Calculated properties

CsV3O8 (cesium trivanadate) [No. 11] by r2SCAN → centroid of the Cs-projected phonon DOS 55 cm^-1, centroid of the V-projected phonon DOS 365 cm^-1, centroid of the O-projected phonon DOS 447 cm^-1
Mg3MnNi2 [No. 227] by r2SCAN → centroid of the Mg-projected phonon DOS 224 cm^-1, centroid of the Mn-projected phonon DOS 204 cm^-1, centroid of the Ni-projected phonon DOS 170 cm^-1